Simulation summary

- RbHgTe (Imm2, #44): r2SCAN+rVV10 volume of the unit cell 417.6 Å³, number of atoms in the cell 12